According to r2SCAN+rVV10, Sc2Rb2As2O [I4/mmm] has a pressure coefficient of the band gap dE_g/dP of -7.2 meV/GPa, a computed dE_g/d ln V of 0.25 eV, a computed aV (lowest direct gap) of 1.09 eV and a bulk modulus (K) of 34.9 GPa. At the r2SCAN+rVV10 level, a R-3m diyttrium carbide (10-14)/R-3c gallium oxide (01-12) junction shows a shortest interatomic distance across the interface of 2.04 Å and an interface dipole potential of -1.04 eV. At the optB88-vdW level, CoP [Pnma] shows a unit-cell parameter a of 5.094 Å, a unit-cell edge length b of 3.286 Å and a c-axis length of 5.566 Å. Measurements on it find a = 5.6 Å (oP8, on the paper's own axes). According to DFT (r2SCAN), Ti4CNS2 [P-3m1] has a hyperbolic bandwidth of 0.00 eV and an average interband contribution to Im(ε) in the 800–2500 nm range of 32. According to r2SCAN with HSE06 band edges, the Zn_Li defect in MgLi2Br4 [Cmmm] (at the allowed chemical potentials that minimize its formation energy) has an energy of formation for net charge +1 with the electron chemical potential at the VBM of -2.23 eV, an energy of formation for net charge 0 with the electron chemical potential at the VBM of 1.75 eV and an energy of formation for net charge -1 with the electron chemical potential at the VBM of 6.09 eV. According to r2SCAN+rVV10, Sr4GaSb4 [P42/nmc] has an absorption cross section per particle volume (C_abs/V) for a small sphere immersed in water, 400 to 700 nm of 9.6 μm²/μm³ and an absorption cross section per particle volume (C_abs/V) for a small sphere immersed in water, 700 to 1350 nm of 5.9 μm²/μm³. According to rVV10, C14H24Ge2 [C2/m] has a V/N of 9.6 Å³ per atom. At the DFT (r2SCAN) level, SC16 GaAs [Pa-3] shows a phonon band center of 170 cm⁻¹, a Debye temperature θD from the average phonon frequency of 326 K, a width of the largest phonon bandgap of 0 cm⁻¹, a zero-point energy of 31.6 meV/atom and an isochoric specific heat capacity (298 K) of 0.323 kJ/(kg K). When GaAs (F-43m) is measured, the Debye temperature is 350 K. According to hybrid DFT (HSE06), VIn3O6 [R-3] has a ΔEf of -1.89 eV atom⁻¹. According to DFT (r2SCAN), AuPd5Y6 [Immm] has a total DOS at the Fermi energy calculated with SOC of 0.63 per eV per atom. At the r2SCAN+U level, FeAsO2Cl [P21/m] shows a bulk modulus divided by modulus of rigidity of 3.43, a longitudinal acoustic velocity of 4.71 km/s, a speed of sound (transverse waves) of 2.16 km/s, a Debye-averaged speed of sound of 2.43 km/s, a Debye temperature of 293 K and a minimum lattice thermal conductivity of 0.82 W/m-K. According to DFT (r2SCAN), TiLaGe3 [P63/mmc] has a CIE 1976 lightness of 77, a color coordinate a* of 0.00, a yellowness (b*) of -4 and a C* value in CIELAB color space of 4. According to r2SCAN+rVV10 shifted to the HSE06 gap, Na3GeSe3 [P21/c] has a threshold energy for direct absorption of 1 per micrometer of 2.94 eV, a computed absorption edge offset above Eg of 0.03 eV, a threshold energy for direct absorption of 10 per micrometer of 3.16 eV, a direct-transition absorption coefficient α(589 nm) of 0.00 per μm and a η_max of an ideal 0.5 μm thick solar cell (direct transitions only) of 5.2 %. At the DFT (r2SCAN) level, ZnIr2Mn [Fm-3m] shows an imaginary part of the dielectric constant due to interband transitions at 0.5 eV of 30, an imaginary part of the dielectric constant due to interband transitions at 0.75 eV of 28, an imaginary part of the dielectric constant due to interband transitions at 1 eV of 39, an imaginary part of the dielectric constant due to interband transitions at 1.25 eV of 32, an imaginary part of the dielectric constant due to interband transitions at 1.5 eV of 34 and an imaginary part of the dielectric constant due to interband transitions at 2 eV of 27. According to r2SCAN and HSE06, MgAgP2O7 [C2] has a maximum squared thickness-shear coupling factor of 6.9 %, a maximum effective transverse piezoelectric stress constant of a clamped thin film of 1.00 C/m² and a maximum energy harvesting figure of merit of 9.5 GPa. According to r2SCAN+rVV10, ScCl3 [R-3] has a conduction-band effective mass parallel to the ab plane of 3.6 m_0 and an electron m* (∥ c) of 31 m_0. At the r2SCAN+U level, ZrPaCrO6 [P-31c] shows a ΔEf of -3.18 eV atom⁻¹. At the HSE06+SOC level, valence-band holes in Mg3BN3 [P4/mmm] shows a S (600 K, doping 1e+18 cm⁻³) of 768 μV/K, a S (600 K, doping 1e+19 cm⁻³) of 570 μV/K, a S (600 K, doping 1e+20 cm⁻³) of 372 μV/K and a S (600 K, doping 1e+21 cm⁻³) of 178 μV/K. At the hybrid DFT (HSE06) level, AgAl3B4O12 [R32] shows a magnitude of the largest Ag magnetic moment within atomic spheres of 0.62 Bohr magnetons and a magnitude of the largest O magnetic moment within atomic spheres of 0.16 Bohr magnetons. According to DFT (r2SCAN), Rh5MnS8 [F-43m] has a Curie temperature (Tc) of 469 K, a mean-field ordering temperature of 550 K, a θCW of -303 K, a magnon bandwidth of 127 meV, a spin-wave stiffness constant D of 2100 meV Å² and an exchange stiffness constant of 6.9 pJ/m. At the DFT (r2SCAN) level, MnCu2AgSe4 [Ama2] shows a ΔEf of -0.30 eV atom⁻¹. At the DFT (r2SCAN) level, Zn2GeSe4 [I-42m] shows a ΔEf of -0.61 eV atom⁻¹. At the DFT (r2SCAN) level, Ir6FeCr [P-6m2] shows a magnitude of the Cr spin magnetic moment with spin-orbit coupling of 1.98 Bohr magnetons, a magnitude of the Fe spin magnetic moment with spin-orbit coupling of 3.14 Bohr magnetons and a net spin magnetic moment including spin–orbit interaction of 0.90 μB per formula unit. At the DFT (r2SCAN) level, Mg on Al's site next to a vacancy of Al in rhombohedral LaAlO3 [R-3c] (remark: a level of Mg_Al–v_Al may be missing) shows a pairing energy ((Mg_Al–V_Al)^4- from Mg_Al^- + V_Al^3-, > 0 is attractive) of -0.54 eV.